First-principles data

With r2SCAN+U, we obtain for Na5Lu3Fe2O10 [C2/m] (remark: the magnetic order is undecided) a magnetization M of 0.50 μB per atom. Calculations on Sr4NiRuO8 [Cmmm] with r2SCAN+U yield a magnetization M of 0.29 μB per atom. Calculations on CoNiCu(100) surface [C2/m] (12.2 Å film) with GGA-PBEsol yield a magnetization M of 0.77 μB per atom. Calculations on Ba2Ag2Te3 [R-3m] with r2SCAN+rVV10 yield a magnetization M of 0.00 μB per atom.